Simulation summary

Formula; Space group; Case; Theory; Remark; Formation energy with the Fermi level at midgap [eV]
Y4N2S3; Pnnm, No. 58; Mg_Y center, site 4g at 0.21 0.44 0, in the growth that favours it most; r²SCAN with HSE06 band edges; further charges may be stable; 1.91
Th2O(PO4)2; Cmce; O vacancy, site 4a at 0 0 0, in the growth that favours it most; r²SCAN with HSE06 band edges; -; 2.00
tin(II) tetraborate; Pmn21, No. 31; Sn_i center, in the growth that favours it most; r²SCAN with HSE06 band edges; further charges may be stable; 7.09
AgSnO(AsO4); C2/c; As vacancy, in equilibrium with the phases into which the crystal would decompose; r²SCAN with HSE06 band edges; further charges may be stable; 6.40
tristrontium tungstate; P21/c, No. 14; La_Sr center, site 2a at 0 0 0, in the growth that favours it most; r²SCAN with HSE06 band edges; further charges may be stable; -1.04
Rb2AgAs3Se6; P21/c; Se vacancy, site 4e at 0.25 0.58 0.96, in the growth that favours it most; r²SCAN+rVV10 with HSE06 band edges; further charges may be stable; 0.72
RbBS3; P21/c; Rb vacancy, in the growth that favours it most; r²SCAN with HSE06 band edges; further charges may be stable; -0.15
chalcopyrite-ordered Ga2SbAs; -; O_As center, in the growth that favours it most; r²SCAN+rVV10 with HSE06 band edges; -; 2.18
MgGeN2; Cm; interstitial H, in the growth that favours it most; r²SCAN with HSE06 band edges; -; 0.95
In3AlP4; P-43m; In vacancy, in the growth that favours it most; r²SCAN with HSE06 band edges; -; 3.11
Zn3BeTe4; P-43m, No. 215; V_Be center, in the growth that favours it most; r²SCAN+rVV10 with HSE06 band edges; further charges may be stable; -0.27
3R-WSe2; R3m; Nb on W's site, in the growth that favours it most; r²SCAN+rVV10 with HSE06 band edges; -; -0.45
ZnGaON; Pca21, No. 29; Si_Ga center, in equilibrium with the phases into which the crystal would decompose; r²SCAN with HSE06 band edges; further charges may be stable; -0.39
barium diselenide; C2/c, No. 15; Cl_Se center, in the growth that favours it most; r²SCAN+rVV10 with HSE06 band edges; -; 0.66
orthorhombic copper cadmium germanium sulfide; -; Li_Cd center, in the growth that favours it most; r²SCAN with HSE06 band edges; -; 0.08
ZnTaO3F; P-1, No. 2; Ta_Zn center, in the growth that favours it most; r²SCAN with HSE06 band edges; further charges may be stable; -0.76
Mo3Se4S2; P3m1, No. 156; V_Se center, site 1b at 1/3 2/3 0.08, in the growth that favours it most; r²SCAN+rVV10 with HSE06 band edges; further charges may be stable; 1.66
CuAuGa2O4; P-6m2, No. 187; V_Ga center, in the growth that favours it most; r²SCAN with HSE06 band edges; -; 2.16
HgZnSe2; Pna21, No. 33; Li_Zn center, in the growth that favours it most; r²SCAN+rVV10 with HSE06 band edges; -; 0.28
Ba6SrZr(BO3)6; R-3, No. 148; V_O center, site 18f at 0.01 0.26 0.2, in the growth that favours it most; r²SCAN with HSE06 band edges; -; 0.45
BeZnGe2As4; I-42m, No. 121; O_As center, in the growth that favours it most; r²SCAN with HSE06 band edges; further charges may be stable; 3.99
Ba2Zr7O16; R-3; O vacancy, site 18f at 0.01 0.29 0.14, in the growth that favours it most; r²SCAN with HSE06 band edges; further charges may be stable; -1.28
Ba3In2P4; C2/c; K on Ba's site, site 8f at 0.12 0.37 0.54, in the growth that favours it most; r²SCAN+rVV10 with HSE06 band edges; -; -0.06
Sr2ZnP2; Ibam, No. 72; P_i center, in the growth that favours it most; r²SCAN+rVV10 with HSE06 band edges; -; 1.77
monoclinic ZrO2; P21/c; Sb on Zr's site, in the growth that favours it most; r²SCAN with HSE06 band edges; -; 0.45
In2MoO6; P42/mnm, No. 136; In_Mo center, in the growth that favours it most; r²SCAN with HSE06 band edges; -; 4.93
BaCa2MgSi2O8; P-3, No. 147; Al_Mg center, in the growth that favours it most; r²SCAN with HSE06 band edges; -; -0.02
delafossite silver aluminium oxide; R-3m, No. 166; Ag_i center, in equilibrium with the phases into which the crystal would decompose; r²SCAN with HSE06 band edges; -; 4.92
GaAl4Sb5; Imm2, No. 44; C_Sb center, site 4d at 0 0.3 0.75, in the growth that favours it most; r²SCAN+rVV10 with HSE06 band edges; -; 1.28
rubidium metaperiodate; I41/a, No. 88; F_O center, in equilibrium with the phases into which the crystal would decompose; r²SCAN with HSE06 band edges; -; 0.73
wurtz-kesterite CZSiS; -; Zn_Si center, in the growth that favours it most; r²SCAN with HSE06 band edges; further charges may be stable; 0.66
YAl3N4; Cm, No. 8; H_i center, in the growth that favours it most; r²SCAN with HSE06 band edges; further charges may be stable; 0.12